Computed values

Mg4Mn4SiGe3 (I4mm) by GGA-PBEsol => energy of mixing from MgMnSi and MgMnGe in the P4/nmm structure 1.243 meV/atom, Poisson's ratio (Hill average) 0.257, longitudinal speed of sound in a polycrystal 5.771 km/s, transverse speed of sound in a polycrystal 3.299 km/s, elastic Debye temperature 436.8 K